First-principles data

- La2Mg6Ge3 (space group P-62m): DFT (r2SCAN) field gradient Vzz (La) -5.14 ×10²¹ V/m², field gradient's asymmetry (La) 0.00, quadrupole coupling size (La) 25.6 MHz, highest NQR line (La) 5.49 MHz, field gradient Vzz (Ge) -2.43 ×10²¹ V/m², field gradient's asymmetry (Ge) 0.52
- Sr<sub>4</sub>Ag<sub>5</sub>Zn<sub>2</sub> (space group #10): DFT (r2SCAN) permittivity at 633 nm (ε1) -11, permittivity at 633 nm (ε2) 12
- Nb<sub>2</sub>Zn (space group #139): DFT (r2SCAN) density of states within about 0.2 eV of the Fermi level 0.808 states/eV per atom, mean Fermi velocity 3.014 10⁵ m/s, Drude plasma energy (mean over directions) 3.937 eV, Drude plasma energy (along c) 4.794 eV, resistivity times mean free path, ρλ (mean over directions) 12.60 10⁻¹⁶ Ω m², resistivity times mean free path, ρλ (in the basal plane) 17.40 10⁻¹⁶ Ω m²
- CdGa4Sb4S (space group R3m): hybrid DFT (HSE06) theoretical least direct gap 0.69 eV, density 5.33 g/cm³, energy above competing phases 8 meV/atom
- TaN (space group #63): r2SCAN+SOC density of states within about 0.4 eV of the Fermi level 0.229 states/eV per atom
- Ca2Pt3Ge2 (space group C2/m): DFT (r2SCAN) permittivity at 633 nm (ε1) -3.7, permittivity at 633 nm (ε2) 12
- rutile GeO<sub>2</sub>, nitrogen-on-oxygen substitution (N<sub>O</sub>): r2SCAN with HSE06 band edges emission width at 300 K (hole capture at charge -1) 0.67 eV
- Ba<sub>6</sub>RhSn<sub>2</sub> (space group #14): DFT (r2SCAN) electrons outside the atoms per formula unit 0.25
- Sc<sub>3</sub>Sb<sub>2</sub>Te (space group #71): DFT (r2SCAN) bulk modulus 69 GPa
- γ-GaSe: r2SCAN+rVV10 specific heat at 300 K 0.317 J/(g K)
- Ag1 O5 P1 Sn1 (space group C2/c), at 600 K: DFT (r2SCAN) lattice thermal conductivity 1.4 W/(m K), isotopically pure lattice thermal conductivity 1.4 W/(m K), lattice thermal conductivity in 100 nm grains 1.3 W/(m K), lattice thermal diffusivity 0.46 mm²/s, isochoric heat capacity 2.96 MJ/(m³ K), heat capacity weighted anharmonic linewidth percent of frequency 6.7
- Hf<sub>6</sub>AlSn<sub>2</sub> (space group #189): DFT (r2SCAN) field gradient Vzz (Al) -1.76 ×10²¹ V/m², field gradient's asymmetry (Al) 0.00, quadrupole coupling size (Al) 6.25 MHz, highest NQR line (Al) 1.87 MHz, field gradient Vzz (Sn) 9.87 ×10²¹ V/m², field gradient's asymmetry (Sn) 0.00
- Hf<sub>4</sub>TaN<sub>4</sub> (space group #87): Eliashberg theory (on r2SCAN's linear response, with PBEsol's spin-orbit correction) Sommerfeld coefficient γ in r2SCAN, with any correction for spin-orbit coupling 8.80 mJ/(mol K²), superconducting temperature by anisotropic Eliashberg theory in r2SCAN, with any correction for spin-orbit coupling 1.5 K, electron-phonon coupling λ 0.48, superconducting temperature by isotropic Eliashberg theory 1.4 K, London penetration depth without defects in r2SCAN, with any correction for spin-orbit coupling 68 nm, coherence length without defects in r2SCAN, with any correction for spin-orbit coupling 301 nm
- SrMnCl<sub>5</sub> (space group #15): r2SCAN+U+rVV10 hole mass (along [101]) 0.61 m_e, hole mass (at 4° from [10−1]) 15 m_e, hole mass (along b) 27 m_e
- TmSm₂Tl₃Se₆ (space group #12): r2SCAN+rVV10 shifted to the HSE06 gap (remark: 4f levels left out) theoretical onset above band gap 1.06 eV, onset of direct absorption at 10 per μm 3.41 eV, direct absorption at 589 nm 0.00 per μm, efficiency of an ideal solar cell 0.5 μm thick by direct absorption 4.7 %
- Cu<sub>2</sub>HgSiSe<sub>2</sub>S<sub>2</sub> (space group #5): r2SCAN with spin–orbit coupling (remark: The undoped crystal's own electrons and holes change the coefficient by 10 μV/K or more up to 10¹⁸ per cm³ at 600 K and up to 10¹⁹ at 900 K, and the second set's often at heavier doping and lower temperature too. Those values, of which some even have their sign reversed, hang on the gap, and on giving electrons and holes the same relaxation time. r2SCAN usually makes a gap too narrow. HSE06 gives these bands a gap of 1.19 eV) undoped conductivity over relaxation time (300 K) 0.00029 ×10¹⁸ per Ω m s, undoped conductivity over relaxation time (600 K) 0.068 ×10¹⁸ per Ω m s, undoped conductivity over relaxation time (900 K) 0.54 ×10¹⁸ per Ω m s